According to r2SCAN with HSE06 band edges, Ti_Mg in karrooite (magnesium dititanate) in Cmcm, #63 (at the defect's most favorable μ limit) (remark: further charges may be stable) has a formation energy in the +2 charge state with the Fermi level at the valence band maximum of -7.54 eV and a formation energy in the +1 charge state with the Fermi level at the valence band maximum of -3.81 eV.
At the r2SCAN+rVV10 with HSE06 band edges level, interstitial Cd in Rb2CdCl4 in I4/mmm (in the growth that favours it most) (remark: further charges may be stable) shows a formation energy in the +2 charge state with the Fermi level at the valence band maximum of -4.94 eV, a formation energy in the +1 charge state with the Fermi level at the valence band maximum of -1.27 eV and a formation energy in the 0 charge state with the Fermi level at the valence band maximum of 1.50 eV.
At the r2SCAN with HSE06 band edges level, Mg_Y in YCo3O6 in C2/m, #12 (atomic chemical potentials pinned by the products of host decomposition) (remark: further charges may be stable) shows a formation energy in the -1 charge state with the Fermi level at the valence band maximum of 2.71 eV.
According to r2SCAN with HSE06 band edges, F_O in hexagonal strontium aluminate in P63, #173 (6c position, (x, y, z) = (0.09, 0.37, 0.51), growth chemical potentials minimizing the defect's E_form) has a formation energy in the +1 charge state with the Fermi level at the valence band maximum of -2.96 eV and a formation energy in the -1 charge state with the Fermi level at the valence band maximum of 6.95 eV.
According to r2SCAN with HSE06 band edges, N on S's site in CuAu-ordered CuInS2 in P-4m2 (in the growth that favours it most) has a formation energy in the +1 charge state with the Fermi level at the valence band maximum of 3.63 eV, a formation energy in the 0 charge state with the Fermi level at the valence band maximum of 2.98 eV and a formation energy in the -1 charge state with the Fermi level at the valence band maximum of 3.16 eV.
According to r2SCAN with HSE06 band edges, La_Ca in tetragonal Sr2CaWO6 (at the defect's most favorable μ limit) (remark: further charges may be stable; The perfect crystal gains by a distortion that a defect or a carrier set off in another calculation, so it is probably unstable at 0 K, and these numbers are for the undistorted form) has a formation energy in the +2 charge state with the Fermi level at the valence band maximum of -4.10 eV and a formation energy in the +1 charge state with the Fermi level at the valence band maximum of -2.80 eV.
According to r2SCAN with HSE06 band edges, Li on Sr's site in SrLaInO4 in Pca21 (in the growth that favours it most) has a formation energy in the +1 charge state with the Fermi level at the valence band maximum of 1.86 eV, a formation energy in the 0 charge state with the Fermi level at the valence band maximum of 2.04 eV and a formation energy in the -1 charge state with the Fermi level at the valence band maximum of 2.97 eV.
According to r2SCAN with HSE06 band edges, Mn_Sn in ilmenite magnesium metastannate (at the defect's most favorable μ limit) has a formation energy in the +1 charge state with the Fermi level at the valence band maximum of -0.49 eV, a formation energy in the 0 charge state with the Fermi level at the valence band maximum of 0.42 eV, a formation energy in the -1 charge state with the Fermi level at the valence band maximum of 4.20 eV and a formation energy in the -2 charge state with the Fermi level at the valence band maximum of 8.75 eV.
At the r2SCAN with HSE06 band edges level, V_S in Y4Si2O7S3 in I41/amd, #141 (4a (0, 0.75, 0.12), allowed μi giving the lowest defect ΔHf) (remark: further charges may be stable) shows a formation energy in the +2 charge state with the Fermi level at the valence band maximum of -3.37 eV, a formation energy in the +1 charge state with the Fermi level at the valence band maximum of -0.57 eV and a formation energy in the 0 charge state with the Fermi level at the valence band maximum of 2.71 eV.
At the r2SCAN with HSE06 band edges level, interstitial N in HfSiO4 in I41/amd (in the growth that favours it most) shows a formation energy in the +2 charge state with the Fermi level at the valence band maximum of 3.06 eV, a formation energy in the 0 charge state with the Fermi level at the valence band maximum of 6.48 eV and a formation energy in the -1 charge state with the Fermi level at the valence band maximum of 9.52 eV.
According to r2SCAN+rVV10 with HSE06 band edges, S_Sb in antimony trisulfide in C2/m, #12 (4i site, fractional coordinates 0.13, 0, 0.49, growth regime where this defect forms most readily) has a formation energy in the +1 charge state with the Fermi level at the valence band maximum of 0.90 eV, a formation energy in the 0 charge state with the Fermi level at the valence band maximum of 1.72 eV and a formation energy in the -1 charge state with the Fermi level at the valence band maximum of 2.12 eV.
According to r2SCAN with HSE06 band edges, N_O in strontium molybdate in P21/c, #14 (Wyckoff site 4e at 0.34, 0.6, 0.01, growth conditions giving the lowest defect formation energy) (remark: further charges may be stable) has a formation energy in the +3 charge state with the Fermi level at the valence band maximum of -3.11 eV, a formation energy in the +2 charge state with the Fermi level at the valence band maximum of -1.36 eV, a formation energy in the +1 charge state with the Fermi level at the valence band maximum of 0.48 eV, a formation energy in the 0 charge state with the Fermi level at the valence band maximum of 2.75 eV and a formation energy in the -1 charge state with the Fermi level at the valence band maximum of 5.34 eV.
According to r2SCAN with HSE06 band edges, Ti_i in lead titanate in C2/c, #15 (at the defect's most favorable μ limit) (remark: further charges may be stable) has a formation energy in the +4 charge state with the Fermi level at the valence band maximum of -6.05 eV and a formation energy in the +3 charge state with the Fermi level at the valence band maximum of -3.56 eV.
At the r2SCAN+rVV10 with HSE06 band edges level, Tb on Sn's site in Janus SnSeS (in the growth that favours it most) (remark: further charges may be stable) shows a formation energy in the +1 charge state with the Fermi level at the valence band maximum of 1.93 eV, a formation energy in the 0 charge state with the Fermi level at the valence band maximum of 1.55 eV and a formation energy in the -1 charge state with the Fermi level at the valence band maximum of 2.19 eV.
According to r2SCAN with HSE06 band edges, Mg_Sc in orthorhombic lanthanum scandate (at the defect's most favorable μ limit) has a formation energy in the +1 charge state with the Fermi level at the valence band maximum of 1.08 eV, a formation energy in the 0 charge state with the Fermi level at the valence band maximum of 1.63 eV and a formation energy in the -1 charge state with the Fermi level at the valence band maximum of 2.19 eV.
According to r2SCAN with HSE06 band edges, Mg_Y in Y4Ti3GeO14 in R-3m, #166 (3a (0, 0, 0), allowed μi giving the lowest defect ΔHf) has a formation energy in the +2 charge state with the Fermi level at the valence band maximum of 1.26 eV and a formation energy in the -1 charge state with the Fermi level at the valence band maximum of 2.45 eV.